Calculations on LaCuNb2O7Cl (P4/mmm) with r²SCAN+U yield an average spin moment per Cu atom including induced moments of 1 μB.